Calculated properties

Calculations on Rb2Zn3(SeO3)4 (space group P21/c, #14) with HSE06 yield a unit cell volume (Z = 4) of 1545 Å³.
Calculations on intermetallic PdIn2 (space group I4/mcm, #140) with MACE-MPA-0 (machine-learned potential) yield a unit-cell volume of 253.5 Å³, a number of formula units Z of 4 and a volume per atom of 21.13 Å³.
Calculations on matlockite-type strontium fluorobromide (space group P4/nmm, #129) with GGA-PBE yield a cell volume (Z = 2) of 136.4 Å³ and a volume per atom of 22.73 Å³.
Calculations on silver palladium hydride (AgPdH3) (space group P63/mmc, #194) with MACE-MPA-0 (machine-learned potential) yield a volume of the conventional unit cell (Z = 2) of 98.86 Å³.